DFT results

Formula	Symmetry	Method	Bandgap calculated with spin–orbit coupling (SOC) [eV]
tetragonal Hf3NbRh2	P4/mmm, #123	r2SCAN	0.00
tetragonal Ag4BiSn3Sr2	P-4m2, #115	r2SCAN	0.00
tetragonal HgPt	P4/mmm, #123	r2SCAN	0.00
trigonal Ba3Mn2O9W	P-3m1, #164	r2SCAN	0.00
monoclinic Ag5Au12Ga2	C2/m, #12	r2SCAN	0.00
cubic IrRhTi2	Fm-3m, #225	r2SCAN	0.00
orthorhombic CoCuPt2	Cmmm, #65	r2SCAN	0.00
rhombohedral Ba2GePt6Sb	R-3m, #166	r2SCAN	0.00